Calculated properties

According to PW91, MnFe₂CoNi₈ in Pmm2 (remark: another spin order may be lower) has a net moment of 15.59 μB per formula unit.
According to r2SCAN, NaNpF₄ in I4₁/amd has a net moment of 0.00 μB/formula unit.
At the PBE level, AgICl₈ in C2/c shows a magnetic moment of 0.00 μB per formula unit.
At the r²SCAN+rVV10 level, LiSi in P-43m shows a total spin moment of 0.00 μB/formula unit.
According to r²SCAN+U, RbLiFe₂O₄ in P2₁/c has a net magnetic moment per formula unit of 0.00 μB.
According to r2SCAN, Hf₃Ni₃GaSi₂ in P6̄2m has a total spin moment per formula unit of 0.00 μB.
According to TPSS, TaNb₄VN₆ in P4/mmm (remark: another spin order may be lower) has a total spin moment of 1.10 μB per formula unit.
According to r²SCANh, BiHfO₃Br in C2/m has a total magnetic moment of 0.00 μB per formula unit.
According to r²SCAN+rVV10, Zr₂CuBi₃ in P4̄m2 (remark: the magnetic order is undecided) has a magnetic moment of 0.23 μB/formula unit.
According to r2SCAN, Ba₂Mn₂O₅ in C2 has a total spin moment of 0.00 μB per formula unit.
According to r2SCAN, Ru₂WO₆ in C2/m has a net moment of 0.00 μB/formula unit.
According to PBEsol+SOC, Ba₂Mn₃Sb₂O₂ in I4/mmm (remark: other calculations of this phase find no net moment) has a total spin moment per formula unit of 8.23 μB.
At the r²SCAN+U level, Cs₃₁Ti₈O₃₁ in P1 (remark: the magnetic order is undecided) shows a net moment per formula unit of 1.00 μB.
According to r2SCAN, Ta₃V₇Si₆ in P6̄2m has a magnetic moment per formula unit of 3.18 μB.
At the rev-vdW-DF2 level, gallium monoxide in Pbca shows a magnetic moment of 0.00 μB/formula unit.
According to r²SCAN+rVV10, RbHgScSe3 in C2/m has a magnetic moment per formula unit of 0.00 μB.